Task: estimate the DFT-r2SCAN result for the (010) facet of SbO(SO₄) (space group #2) (outermost layer O, subsurface S and O, from the bulk band edges).
Answer: surface electron affinity 5.70 eV

Q: What does DFT-r2SCAN give for Er₄Ir₇Ge₆ (space group #229)?
A: The rms displacement along one axis at 298 K (Er) is 0.077 Å, the rms displacement along one axis at 298 K (Ir) is 0.058 Å and the rms displacement along one axis at 298 K (Ge) is 0.064 Å.

Task: estimate the DFT-PBEsol result for Hf₃VRh₄ (space group #139) (remark: doubtful).
Answer: density of states within about 0.2 eV of the Fermi level 0.915 states/eV per atom and largest spin moment on one atom 1.971 μB

Task: estimate the r2SCAN+U result for BaVO(H₂PO₄)(PO₄)·H₂O (space group #14).
Answer: field gradient Vzz (Ba) -7.77 ×10²¹ V/m², field gradient's asymmetry (Ba) 0.78, quadrupole coupling size (Ba) 44.3 MHz, highest NQR line (Ba) 24.3 MHz, field gradient Vzz (V) 4.35 ×10²¹ V/m² and field gradient's asymmetry (V) 0.16

Q: What does DFT-r2SCAN give for Sc₆AuP₂Se₃ (space group #12)?
A: The wavelength (dip in reflectance) is 520 nm and the reflectance (dip in reflectance) is 26 %.

Task: estimate the DFT-HSE06 result for Ca₄Bi₂O (space group #139).
Answer: electronic permittivity 8.41, refractive index 2.90, birefringence 0.108, reflectance below the gap 0.237 and electronic polarisability 31.0 Å³ per formula unit

Q: What does r2SCAN shifted to the HSE06 gap give for BaBePH (space group P3m1)?
A: The computed onset above band gap is 0.69 eV, the onset of direct absorption at 10 per μm is 2.78 eV, the direct absorption at 589 nm is 0.00 per μm and the efficiency of an ideal solar cell 0.5 μm thick by direct absorption is 5.4 %.

Task: estimate the r2SCAN with HSE06 band edges result for N on Se's site in HgRh2Se4 (space group Fd-3m).
Answer: unpaired electrons (charge +1) 0.00, unpaired electrons (charge 0) 1 and unpaired electrons (charge -1) 0.00